- orthorhombic Nb₂B₃ (Imm2): HSE06 cell volume 105.8 Å³, number of formula units Z 2
- hexagonal Ca₆MgPt₃ (P6₃mc): PBE volume of the unit cell (Z = 2) 548.8 Å³
- galena (lead sulfide) (Fm-3m): LDA volume of the conventional unit cell 199.4 Å³, number of formula units Z 4
- double perovskite cesium sodium bismuth chloride: vdW-DF3-opt2 unit cell volume (40 atoms) 1252 Å³
- antifluorite lithium telluride: PBEsol unit cell volume 269.5 Å³, number of formula units Z 4
- ScMnGe (Pnma): HSE06 (remark: not the ground state) cell volume V 218.5 Å³, number of atoms in the cell 12
- cubic K₃BiCl₆ (Fm-3m): LDA volume of the unit cell (40 atoms) 1277 Å³
- monoclinic Ag₃ScBi₂ (C2/m): PET-MAD-S 1.6 (machine-learned potential) unit-cell volume (Z = 2) 270.6 Å³